Simulation summary

Crystal & Symmetry & Theory & Result \\
\hline
Co5Pt4 & I4/mmm & DFT-PBEsol & unit cell volume (Z = 2) 228.0 Å³ \\
RuTa4 & I4/m & rev-vdW-DF2 & unit-cell volume (10 atoms) 170.1 Å³ \\
InZn2CdSr & Imm2 & MACE-MPA-0 (machine-learned potential) & volume of the conventional unit cell (Z = 2) 245.3 Å³ \\
lead nickel tungstate & Fm-3m & DFT-PBEsol & unit cell volume 492.1 Å³; number of formula units Z 4 \\
InRb2CsBr2Cl2 & P2/m & DFT-PBEsol & unit cell volume 305.0 Å³; number of atoms in the cell 8 \\
Sr2RuO5 & P4/nmm & DFT-r2SCAN & unit cell volume 237.1 Å³; number of formula units Z 2 \\
Ta2Ge & P-3m1 & DFT-PBE & cell volume (3 atoms) 54.86 Å³ \\
BiSb5Te8 & Immm & DFT-r2SCAN & cell volume 952.9 Å³; number of atoms in the cell 28 \\
InAl3La4O12 & P-1 & MACE-MPA-0 (machine-learned potential) & cell volume 239.7 Å³; number of formula units Z 1 \\
In5N2P3 & Cm & SevenNet-l3i5 (machine-learned potential) & cell volume V (Z = 2) 425.1 Å³ \\
Sn4CuFe & I4/mcm & DFT-r2SCAN & unit cell volume (Z = 4) 483.8 Å³; volume per atom 20.16 Å³ \\
WZrSi & P3m1 & PET-OMat-S (machine-learned potential) & cell volume V (Z = 1) 55.02 Å³ \\